a-Al₂Si₂O₇ in contact with 4H-SiC | dielectric-dependent PBE0 (remark: a learned potential made the glass) | theoretical band-gap energy of the gate insulator: 8.555 eV
amorphous Ga0.6Hf0.4O1.03N0.44 on SiGe3 | dielectric-dependent PBE0 (remark: a learned potential made the glass; this method failed its lab check) | theoretical band-gap energy of the gate insulator: 4.141 eV
a-Ta₀.₆Al₀.₄O₂.₁ in contact with GaN | dielectric-dependent PBE0 (remark: a learned potential made the glass) | theoretical band-gap energy of the gate insulator: 6.368 eV
a-Zr₀.₆Hf₀.₄O₂ in contact with Si | dielectric-dependent PBE0 (remark: a learned potential made the glass; this method failed its lab check) | theoretical band-gap energy of the gate insulator: 5.633 eV
a-Y₀.₆Ge₀.₄O₁.₂₄N₀.₃₁ in contact with 4H-SiC | dielectric-dependent PBE0 (remark: a learned potential made the glass) | theoretical band-gap energy of the gate insulator: 4.89 eV